Simulation summary

r2SCAN predicts that tetragonal EuOs4B4 (P42/n) has a Eu 5d partial density of states at the Fermi level per eV per Eu atom of 0.32, a Eu 4f partial density of states at the Fermi level per eV per Eu atom of 1.04, an Os 5d partial density of states at the Fermi level per eV per Os atom of 0.89 and a B 2p partial density of states at the Fermi level per eV per B atom of 0.13.